DFT results

r2SCAN meta-GGA predicts that Y₂Pt₉Al₁₆ (#71) has an electric field gradient V_zz at Y of -4.22 ×10²¹ V/m² and an electric field gradient asymmetry η at the yttrium nucleus of 0.22.
r2SCAN+rVV10 gives La₇Ta₃W₄O₃₀ (#2) a compression modulus of 130 GPa.
r2SCAN+rVV10 predicts that Mn₂CoS₂O₄ (#8) (-1.6% uniaxial strain along [010]) has a magnetization M of 0.72 μ_B/atom.
r2SCAN meta-GGA gives Sr4PdAu3 (Pmm2) a calculated E_g of 0.00 eV.
r2SCAN meta-GGA gives Ti₃Mo₃Ga₂ (#155) an electric field gradient V_zz at Ti of -1.18 ×10²¹ V/m², an electric field gradient asymmetry η at the titanium nucleus of 0.27, a magnitude of the Ti quadrupole coupling constant of 7.04 MHz, a highest pure quadrupole resonance frequency of titanium of 1.50 MHz, an electric field gradient V_zz at Mo of 13.9 ×10²¹ V/m² and an electric field gradient asymmetry η at the molybdenum nucleus of 0.21.
r2SCAN+rVV10 predicts that Ta₀.₇₁Zr₀.₁₈Al₀.₀₆Si₀.₀₅O₂.₃₂₅ glass (remark: a learned potential made the glass) has an electronic dielectric constant of 4.09 and a relative permittivity ε_r (static) of 18.9.
r2SCAN+rVV10 predicts that P42/mnm MgF2(101) on R3m InGaZnO4(11-20) has a work per unit area to separate the interface into two free surfaces of 0.58 J m⁻², a closest atomic contact across the interface of 2.04 angstrom and an interfacial dipole of 0.22 eV.
r2SCAN meta-GGA gives B2SO6 (Ibam) a single-crystal elastic constant C44 of 73.2 GPa, a single-crystal elastic constant C55 of 22.8 GPa and a single-crystal elastic constant C66 of 61.3 GPa.
r2SCAN+U predicts that fluorite-type cobalt fluoride has a density of states effective mass for electrons of 5.6 m_e, a conduction-band effective DOS at 300 K of 3.3e+20 per cm³, an energy difference from the first conduction band to the next with the same spin of 0.02 eV, a hole effective mass of 9.1 m_e, a m_dh* of 18 m_e and a N_V (300 K) of 2e+21 per cm³.
r2SCAN meta-GGA predicts that CoRh₂Ge₄ (#12) (remark: metallic, and in good metals electrons carry most of the heat) has a bulk modulus divided by modulus of rigidity of 2.14, a longitudinal wave speed c_L of 4.99 km s⁻¹, a transverse sound velocity of 2.68 km s⁻¹, an average speed of sound of 2.99 km s⁻¹, a Debye temperature of 353 K and a minimum phonon thermal conductivity of 0.90 W/m-K.
r2SCAN + SOC gives CrPt₂Sn₄ (#166) a magnetocrystalline anisotropy constant of -1.53 MJ/m³, a magneto-crystalline anisotropy energy E_MCA of -1.4 meV per magnetic atom and a spin part of the magnetisation of 0.28 T.
r2SCAN+U gives EuInI₃ (#63) an avg. spin mag. moment per Eu (own + induced) of 6.96 μB.
r2SCAN+rVV10 gives the Ni (001)–polar orthorhombic hafnia-structured HfO₂ (210) interface an interfacial distance of 1.58 angstrom.
r2SCAN+rVV10 predicts that Cs2TlInBr6 (P21/c) has an energy above the convex hull of 23 meV/atom, a crystal binding energy relative to isolated atoms of 3.00 eV atom⁻¹, a mass per unit volume of 4.69 g/cm3 and an energy of formation including the spin-orbit interaction of -1.434 eV atom⁻¹.
r2SCAN with HSE06 band edges predicts that a samarium interstitial (Smᵢ) in RbSmO₂ (#166) (remark: further charges may be stable) has an E_ZPL (hole capture, initial charge +2) of 3.93 eV, a relaxation energy for hole capture in charge state +2 of 1.00 eV, an avg. phonon energy (h⁺ capture at q = +2) of 43 meV, a lower limit of the Huang-Rhys parameter for hole capture at q = +2 of 23.0, a classical hole capture barrier from the configuration coordinate diagram (initial charge +2) of 2.16 eV and a PL peak position for radiative hole capture by the +2 charge state of 2.93 eV.
r2SCAN meta-GGA predicts that La₆Rh₂Ir (#14) has an electric field gradient V_zz at Rh of -11.4 ×10²¹ V/m² and an electric field gradient asymmetry η at the rhodium nucleus of 0.07.
r2SCAN meta-GGA gives Cu5ZnP (P4/mmm) an electrical resistivity of a square nanowire 8 nm wide at 300 K (r2SCAN) of 19.7 μΩ cm.
r2SCAN meta-GGA predicts that NbPt₆Al (#123) (remark: metallic, and in good metals electrons carry most of the heat) has a bulk modulus divided by modulus of rigidity of 2.53, a longitudinal wave speed c_L of 4.72 km s⁻¹, a transverse sound velocity of 2.40 km s⁻¹, an average speed of sound of 2.69 km s⁻¹, a Debye temperature of 323 K and a minimum phonon thermal conductivity of 0.86 W/m-K.
HSE06 hybrid DFT gives Fe3Rh4Ge (P4/mmm) (at 8 GPa) an average volume per atom of 13.1 A^3/atom.
r2SCAN+rVV10 predicts that AlSiCaOxNy glass (Al:Si:Ca = 40:40:20, O:N = 72:28) (remark: a learned potential made the glass) has a mass density ρ_m of 2.873 g/cm3, a modulus of elasticity of 118 GPa, an average cation coordination of 4.50, an average nearest-neighbor bond length of 1.932 angstrom and a formation energy E_f of -2.60 eV atom⁻¹.
r2SCAN meta-GGA gives TlLaGe2O6 (C2/c) a compression modulus of 74 GPa.
r2SCAN meta-GGA gives K₂AuBr₃Cl (#38) (remark: doubtful: a missing or small moment may come from starting with too little spin, or none) an electronic density of states near the Fermi level (within about 0.4 eV) of 0.313 states/eV per atom.
r2SCAN meta-GGA predicts that Sm₂Co₁₇H₃ (#166) has a plasma frequency of 2.87 eV, a v_F,rms of 2.19 ×10⁵ m/s, a resistivity–mean free path product (ρλ) of 20.3 ×10⁻¹⁶ Ω m², a minimum plasma energy ħω_p of 2.75 eV, a maximum plasma energy ħω_p of 3.09 eV and a resistivity–mean free path product along the best axis of 18.1 ×10⁻¹⁶ Ω m².
r2SCAN meta-GGA gives Rh₂Ga₂Ge (#164) a ΔH_f of -0.51 eV atom⁻¹.
r2SCAN meta-GGA predicts that Mg₄NbPd₅ (#123) has a plasma frequency of 5.19 eV, a v_F,rms of 6.79 ×10⁵ m/s, a resistivity–mean free path product (ρλ) of 13.3 ×10⁻¹⁶ Ω m², a minimum plasma energy ħω_p of 5.06 eV, a maximum plasma energy ħω_p of 5.46 eV and a resistivity–mean free path product along the best axis of 13.0 ×10⁻¹⁶ Ω m².
r2SCAN+rVV10 predicts that the (021) surface of K₂Cu₃Se₃ (#63) has a workfunction of 4.23 eV.
r2SCAN meta-GGA predicts that Mn₂Pt₈P (#123) has a magnetization M of 0.88 μ_B/atom.
r2SCAN meta-GGA predicts that ZnGa2Al (P4/mmm) has a ΔH_f of 0.11 eV atom⁻¹.
r2SCAN meta-GGA predicts that Sr₂ScPd₇P₃ (#119) has an electric field gradient V_zz at Sr of 2.62 ×10²¹ V/m², an electric field gradient asymmetry η at the strontium nucleus of 0.16, a magnitude of the Sr quadrupole coupling constant of 19.3 MHz, a highest pure quadrupole resonance frequency of strontium of 3.21 MHz, an electric field gradient V_zz at Sc of 0.58 ×10²¹ V/m² and an electric field gradient asymmetry η at the scandium nucleus of 0.00.
r2SCAN meta-GGA gives Fe₅B₆ (#65) a ρ × λ (worst axis) of 34.6 ×10⁻¹⁶ Ω m² and a spin polarisation of the current of -2 %.
r2SCAN+rVV10 gives the (10-11) surface of K3P (P63/mmc) (ending in K over 2 K) a Δz of surface K (positive away from the slab center) of -0.18 angstrom.
r2SCAN meta-GGA predicts that CaTi₃Bi₄ (#69) has a ΔH_f of -0.47 eV atom⁻¹.